Calculations on V7Zn (R-3m) with r²SCAN (remark: metallic, and in good metals electrons carry most of the heat) yield a bulk modulus divided by modulus of rigidity of 2.48, a longitudinal speed of sound of 5.63 km/s, a transverse sound velocity of 2.88 km/s, a Debye velocity of 3.23 km/s, a Debye temperature TD of 405 K and a minimum lattice thermal conductivity κ_min of 1.1 W/mK.
With Buckingham (force field), we obtain for anatase titania (I4_1/amd) (sheared by +1.5% between the [001] and [100] axes) a strain energy of 0.201 meV per atom and a τ_shear of 0.381 GPa.
Calculations on a low-temperature monoclinic barium bismuthate(001) slab (P2_1/c) (top layer 2 O, then 2 Bi) with r²SCAN yield a vacuum work function of 4.57 eV.
With r²SCAN, we obtain for a Mg3SSe2(010) slab (Immm) (10.7 Å thick film) a surface electron affinity χ of 2.71 eV.
With r²SCAN+rVV10, we obtain for K2LiSrCl5 (Cmc2_1) an energy separation between the two highest valence bands of 0.00 eV.
With r²SCAN, we obtain for U2RuC2 (I4/mmm) a vibrational free energy at 50 K of 46 meV per atom, a vibrational free energy at 100 K of 42 meV per atom, a vibrational free energy at 200 K of 26 meV per atom, a vibrational free energy at 298 K of 1 meV per atom, a vibrational free energy at 600 K of -116 meV per atom and a vibrational free energy at 1000 K of -329 meV per atom.
Calculations on O vacancy in Sn7GeO16 (Immm) (site 8l at 0 0.19 0.38, in the growth that favours it most) with r²SCAN with HSE06 band edges yield a formation energy for EF in the middle of the band gap of -0.27 eV.
Calculations on NaInSi2O6 (C2/c) with r²SCAN shifted to the HSE06 gap yield a direct-transition absorption onset at α = 1 × 10⁴ cm⁻¹ of 5.83 eV, a theoretical absorption threshold measured from the band-gap energy of 0.24 eV, a direct-transition absorption onset at α = 10 × 10⁴ cm⁻¹ of 7.10 eV, a direct optical absorption coefficient α at λ = 589 nm of 0.00 per μm and a η_max of an ideal 0.5 μm thick solar cell (direct transitions only) of 0.0 %.
With r²SCAN, we obtain for Ru4NiAu (P4/mmm) a min. optical phonon freq. at Γ (imag. as negative) of 77.01 cm^-1.
With r²SCAN, we obtain for Th(CO3)2 (C2/c) a minimum carbon–oxygen bond distance d_min of 1.25 Å and a minimum thorium–oxygen bond distance d_min of 2.39 Å.
With LDA, we obtain for B2 FeV (under biaxial strain of -3% in the (001) plane) (remark: doubtful; without LO-TO splitting) a maximum zone-center phonon frequency (no LO-TO splitting) of 196 cm^-1.
Calculations on Sn5Se4S (C2/m) with r²SCAN+rVV10 (remark: may be too low, without LO-TO splitting) yield a highest lattice vibrational frequency of 195 cm^-1.
With HISS, we obtain for Sb2AsTe (C2/m) (sheared by +4.5% between the [010] and [100] axes) an average DOS within approximately ±0.4 eV of the Fermi level of 0.470 states/eV per atom, a strain energy of 4.030 meV per atom and a τ_shear of 0.976 GPa.
With PBEsol, we obtain for TiCo7 (Fm-3m) (on the lattice of TiRh7) (remark: doubtful) a min. optical phonon freq. at Γ (imag. as negative) of 18.81 cm^-1.
Calculations on NbNiB2 (Pnma) with r²SCAN + SOC (remark: The undoped crystal's own electrons and holes change the coefficient by 10 μV/K or more up to 10²¹ per cm³ at 300 K, up to 10²¹ at 600 K and up to 10²¹ at 900 K, and the second set's often at heavier doping and lower temperature too. Those values, of which some even have their sign reversed, hang on the overlap, and on giving electrons and holes the same relaxation time. r2SCAN can close a real gap) yield an undoped electrical conductivity over relaxation time along the a axis at 300 K of 270 ×10¹⁸ per Ω m s, an undoped electrical conductivity over relaxation time along the a axis at 600 K of 270 ×10¹⁸ per Ω m s, an undoped electrical conductivity over relaxation time along the a axis at 900 K of 270 ×10¹⁸ per Ω m s, an intrinsic electrical conductivity in the b direction divided by the relaxation time at 300 K of 170 ×10¹⁸ per Ω m s, an intrinsic electrical conductivity in the b direction divided by the relaxation time at 600 K of 180 ×10¹⁸ per Ω m s and an intrinsic electrical conductivity in the b direction divided by the relaxation time at 900 K of 180 ×10¹⁸ per Ω m s.
Calculations on Sc3As2Te (I4/mmm) with PBEsol + SOC yield an a-axis resistivity at 300 K of 20 micro-ohm cm and a c-axis resistivity at 300 K of 22 micro-ohm cm.